Calculated properties

At the r2SCAN level, LaSe5Sn3Tl (No. 160) shows a net magnetic moment μ of 0.00 μ_B/atom.
According to r2SCAN, Cu3Sb4U3 (No. 220) has a centre of gravity of the occupied Sb 5s states with respect to the Fermi energy of -9.95 eV, an electron occupation of the 5p subshell per antimony atom of 3.6 and a centre of gravity of the occupied Sb 5p states with respect to the Fermi energy of -3.27 eV.
According to r2SCAN, a self-localized hole in CdCu2GeS2Se2 (No. 42) (remark: no self-trapped carrier was found) has a trapping energy E_trap of 0.00 eV.
According to r2SCAN, K4ScPu3O8 (R-3m) has an electron DOS effective mass of 0.54 mₑ, a 300 K effective density of conduction-band states N_C of 1e+19 cm⁻³, a ΔE to next CB (same spin) of 0.05 eV, a spin splitting between the conduction band edges of 0.49 eV, an effective mass of holes of 20 mₑ and a hole density-of-states effective mass of 8.9 mₑ.